Simulation summary

r2SCAN gives Li6InSb (P4/mmm) a cell volume V (Z = 1) of 143.9 Å³ and a volume per atom of 17.99 Å³.

r2SCAN+rVV10 predicts that RbNa₆Zn₈InF₂₄ (R3) has a cell volume V (hexagonal axes) of 1451 Å³ and a number of atoms in the cell of 120.

r2SCAN predicts that CsTlSnCl₅Br (Imm2) has a cell volume V of 558.1 Å³ and a number of atoms in the cell of 18.

PET-OMat-S (machine-learned potential) gives spinel Al₂CdSe₄ a cell volume V (56 atoms) of 1319 Å³ and a volume per atom of 23.56 Å³.